Simulation summary

compound & symmetry & system & method & remark & result \\
\hline
SmAu2In & Fm-3m, cubic & - & r²SCAN & - & ω_p 6.12 eV; rms electron group velocity at E_F 9.19 ×10⁵ m/s; λ × ρ_0 12.6 ×10⁻¹⁶ Ω m² \\
SnMoS2Te2 & P-6m2, hexagonal & - & r²SCAN+rVV10 & without LO-TO splitting & highest-frequency Γ mode without LO–TO splitting 359 cm-1 \\
Hf3Mo deposited on a-Al2O3 & - & - & r²SCAN with HSE06 band edges & a learned potential made the glass; doubtful & hole barrier height 4.679 eV \\
LaFePoO6 & P-31c, trigonal & - & r²SCAN+U & - & energy above the convex hull 38 meV per atom; mass per unit volume 6.43 g/cm3; DFT+SOC formation energy -1.860 eV atom⁻¹ \\
Co0.233Rh0.767Al & Pm-3m, cubic & disordered solid solution & r²SCAN & - & average volume per atom 13 Å³/atom \\
GeTeSe & Immm & - & r²SCAN with spin–orbit coupling & The undoped crystal's own electrons and holes change the coefficient by 10 μV/K or more up to 10²¹ per cm³ at 300 K, up to 10²¹ at 600 K and up to 10²¹ at 900 K, and the second set's often at heavier doping and lower temperature too. Those values hang on the overlap, and on giving electrons and holes the same relaxation time. r2SCAN can close a real gap & Seebeck coefficient S_c of the undoped material at 300 K -11 uV/K; Seebeck coefficient S_c of the undoped material at 600 K -31 uV/K; Seebeck coefficient S_c of the undoped material at 900 K -54 uV/K \\
TaAlN2 & P3m1, trigonal & (11-20) slab, 7.8 Å film & GGA-PBEsol & - & γ_surf 1.4 J m-2 \\
K2ZnP4O12 & Cc, monoclinic & - & r²SCAN & - & shortest P–O distance 1.47 Å; shortest Zn–O distance 2.02 Å; shortest K–O distance 2.62 Å \\
PtAg3 & Pm-3m, cubic & - & r²SCAN & - & bare intraband plasma frequency ħω_p 7.16 eV; plasmonic figure of merit −ε′/ε″ at 633 nm 0.69; fraction of incident sunlight absorbed by an opaque specimen 32 %; visible light transmittance of a 10 nm film 36 %; mean ε2 over 800–2500 nm (interband only, no Drude term) 13 \\
NbMnRuSn & F-43m, cubic & - & r²SCAN & - & interband part of Im ε(ω) at a photon energy of 3 eV 25; interband part of Im ε(ω) at a photon energy of 5 eV 12 \\
MnFePt2Ni4 & C222 & - & GGA-PBEsol & - & average volume per atom 12 Å³/atom \\
ZrSnO4 & Cmmm, orthorhombic & hole transport & r²SCAN with spin–orbit coupling & - & max. power factor/τ (T = 300 K) 5.4 ×10¹⁰ W/(m K² s); max. power factor/τ (T = 600 K) 15 ×10¹⁰ W/(m K² s); max. power factor/τ (T = 900 K) 28 ×10¹⁰ W/(m K² s) \\